{"compound": "tetragonal GaCd₂LiTe₄", "space_group": "I4̄2m, No. 121", "method": "vdW-DF-C09", "unit cell volume [Å³]": 520.1, "number of atoms in the cell": 16, "volume per atom [Å³]": 32.51}
{"compound": "monoclinic CuBr₂", "space_group": "P2₁/c, No. 14", "method": "DFT (PBE)", "conventional cell volume [Å³]": 148.6, "number of formula units Z": 2}
{"compound": "tetragonal Si", "space_group": "P4₃2₁2, No. 96", "method": "GFN1-xTB (tight binding)", "unit cell volume (12 atoms) [Å³]": 242.5}
{"compound": "rhombohedral Pb₃Sb₂Te₂S₄", "space_group": "R3̄m, No. 166", "method": "r²SCAN+rVV10", "volume of the conventional unit cell (hexagonal axes, Z = 3) [Å³]": 921.4}
{"compound": "monoclinic HfSn₂GeSi₂N₈", "space_group": "Pm, No. 6", "method": "PET-OMAD-S (machine-learned potential)", "unit cell volume (Z = 1) [Å³]": 190.4}
{"compound": "orthorhombic Sn₂Mn₃V₂Ta", "space_group": "Amm2, No. 38", "method": "PET-OMat-S (machine-learned potential)", "volume of the conventional unit cell [Å³]": 248.9, "number of atoms in the cell": 16}
{"compound": "YPd2Al", "space_group": "P63/mmc", "method": "DFT-LDA", "unit-cell volume [Å³]": 142.0, "number of atoms in the cell": 8}
{"compound": "tetragonal TcSr₂O₄", "space_group": "I4/mmm, No. 139", "method": "DFT (PBEsol)", "volume of the conventional unit cell (Z = 2) [Å³]": 188.1}
{"compound": "monoclinic Au₂AgLiNa₂C₆", "space_group": "C2, No. 5", "method": "DFT (r2SCAN)", "unit-cell volume (Z = 2) [Å³]": 466.6}
{"compound": "NaCl-type YS", "method": "MACE-MPA-0 (machine-learned potential)", "cell volume V [Å³]": 170.0, "number of atoms in the cell": 8}
{"compound": "rhombohedral Cd₂Cs₂I₃Br₃", "space_group": "R3̄m, No. 166", "method": "DFT (PBEsol)", "volume of the unit cell (hexagonal axes) [Å³]": 1111, "number of formula units Z": 3}
{"compound": "trigonal Ga₃Fe₂Mn₄", "space_group": "P3̄m1, No. 164", "method": "DFT (r2SCAN)", "cell volume (9 atoms) [Å³]": 122.3}
{"compound": "orthorhombic Ca₂SrSe₃", "space_group": "Immm, No. 71", "method": "MACE-MPA-0 (machine-learned potential)", "volume of the conventional unit cell [Å³]": 338.7, "number of atoms in the cell": 12, "volume per atom [Å³]": 28.22}
{"compound": "trigonal InBi₄Te₇", "space_group": "P3̄m1, No. 164", "method": "DFT (PBEsol)", "unit-cell volume [Å³]": 393.1, "number of formula units Z": 1}
{"compound": "orthorhombic LaKSiO₄", "space_group": "Pnma, No. 62", "method": "DFT (r2SCAN)", "cell volume V (Z = 4) [Å³]": 388.9}
{"compound": "tetragonal Bi₄CoFe₄", "space_group": "I4/m, No. 87", "method": "MACE-MPA-0 (machine-learned potential)", "cell volume [Å³]": 368.1, "number of formula units Z": 2}